First-principles data

crystal, symmetry, method, result
Sr2OTe, Cmcm, SevenNet-0+D3(BJ) (machine-learned potential), volume of the unit cell (16 atoms) 446.9 Å³; volume per atom 27.93 Å³
NbTaSi2C4, P3m1, BEEF-vdW, volume of the unit cell 99.50 Å³; number of formula units Z 1; volume per atom 12.44 Å³
RhCo6Ni5, P3m1, PET-OMat-S (machine-learned potential), volume of the unit cell 134.2 Å³; number of atoms in the cell 12
Sc2Ga3BN6, Cm, DFT-PBE, volume of the unit cell (Z = 2) 274.2 Å³
Sn2ClF3, P21/m, r2SCAN+rVV10, volume of the unit cell (Z = 2) 241.4 Å³
SrBiBS4, C2/m, DFT-PBEsol, volume of the unit cell 623.0 Å³; number of atoms in the cell 28; volume per atom 22.25 Å³
cubic KTaO3, -, DFT-PBE, volume of the unit cell 64.15 Å³; number of formula units Z 1
CaCuPtSi2, I-4m2, DFT-HSE06, volume of the unit cell (10 atoms) 168.6 Å³
CdP2, I4_122, DFT (LDA), volume of the unit cell 256.0 Å³; number of formula units Z 4; volume per atom 21.33 Å³
La2NH, R-3m, DFT-r2SCAN, "volume of the unit cell (hexagonal axes, Z = 3) 221.8 Å³"
PdNiP, P-62m, DFT-HSE06, volume of the unit cell 110.3 Å³; number of formula units Z 3
La2CoNiS6, R-3, DFT-r2SCAN, "volume of the unit cell (hexagonal axes, 30 atoms) 562.3 Å³"
CrB-type YGe, -, DFT-r2SCAN, volume of the unit cell 181.8 Å³; number of formula units Z 4; volume per atom 22.73 Å³
Ba3Si2O4Te3, R3m, HSEsol, "volume of the unit cell (hexagonal axes, Z = 3) 889.2 Å³"
YAl2Si2, P-3m1, DFT-PBEsol, volume of the unit cell (Z = 1) 98.10 Å³
ordered Ga0.25Sc0.75N, R-3m, PET-MAD-S 1.6 (machine-learned potential), volume of the unit cell (hexagonal axes) 258.7 Å³; number of atoms in the cell 24
Ba3Sn5, Cmcm, DFT-r2SCAN, volume of the unit cell 1139 Å³; number of formula units Z 4
K2Ac2US6, C2/m, r2SCAN+rVV10, volume of the unit cell (22 atoms) 700.5 Å³; volume per atom 31.84 Å³
Ba2NdNbO6, C2/m, DFT-r2SCAN, volume of the unit cell 317.6 Å³; number of atoms in the cell 20
Hf3Pt2Se10, C2/m, rev-vdW-DF2, volume of the unit cell (30 atoms) 720.4 Å³; volume per atom 24.01 Å³
V5Pt, C2/m, DFT-r2SCAN, volume of the unit cell (Z = 2) 160.8 Å³
LiPt2Be, Fm-3m, DFT-r2SCAN, volume of the unit cell (16 atoms) 185.9 Å³
α-HgS, -, r2SCAN+rVV10, volume of the unit cell 142.9 Å³; number of formula units Z 3
C11H10O5, P21, r2SCAN+rVV10, volume of the unit cell 456.6 Å³; number of atoms in the cell 52; volume per atom 8.780 Å³
Al3Co4Ag, P3m1, PET-OMat-S (machine-learned potential), volume of the unit cell 105.9 Å³; number of atoms in the cell 8
ScCdInO4, R3m, DFT-PBE, "volume of the unit cell (hexagonal axes, Z = 3) 297.1 Å³"
ordered Hf0.5Ti1.5Sn, Amm2, DFT-PBEsol, volume of the unit cell (12 atoms) 223.9 Å³
TiWCo4, F-43m, DFT-PBEsol, volume of the unit cell (24 atoms) 279.2 Å³
SnO2, P6_222, MACE-MPA-0 (machine-learned potential), volume of the unit cell 206.6 Å³; number of formula units Z 3; volume per atom 22.96 Å³
MgCuAg2, Fm-3m, DFT-r2SCAN, volume of the unit cell 254.2 Å³; number of atoms in the cell 16; volume per atom 15.89 Å³
CaBiFeB2O7, Cmm2, DFT-r2SCAN, volume of the unit cell (Z = 4) 535.2 Å³
Ba3Zn2O5, Fmm2, DFT-r2SCAN, volume of the unit cell (Z = 12) 2124 Å³